DFT results

1. Cr$_2$UO$_6$ (P$\bar{3}$1m), at T = 300 K: r2SCAN+U phonon thermal conductivity 25 W/mK, lattice thermal conductivity κ$_{pure}$ of isotopically pure material 25 W/mK, lattice thermal conductivity at a grain size of 100 nm 13 W/mK, lattice thermal diffusivity (D$_{lat}$) 9.0 mm²/s, C$_V$/V 2.81 MJ/(m³ K), heat-capacity-weighted anharmonic phonon linewidth as a percentage of frequency 0.67
2. BiBO$_3$ (P2$_1$/c), at T = 600 K: r²SCAN phonon thermal conductivity along the a axis 1.3 W/mK, lattice thermal conductivity along the b axis 1.3 W/mK, c-axis lattice thermal conductivity 1.4 W/mK